formula  symmetry  theory  result
Sr3Nb6Si4O26  P31m  r2SCAN meta-GGA  density ρ 4.23 g/cc; formation energy with respect to competing phases 17 meV/atom; cohesive energy 6.58 eV per atom
Cu–0.05% Nb with a grain size of 200 nm and Σ5(100) twist grain boundaries  -  PBE activation and segregation energies in a Korhonen-type stress, solute and void model  log₁₀ of the time to failure in hours 4.33